Simulation summary

DFT-r2SCAN predicts that K2TlCl3 (potassium thallium chloride) [Immm] has a unit cell volume of 382.7 Å³ and a number of formula units Z of 2. HSE06+D3 predicts that Kr [Fm-3m] has a unit cell volume of 223.7 Å³ and a number of atoms in the cell of 4.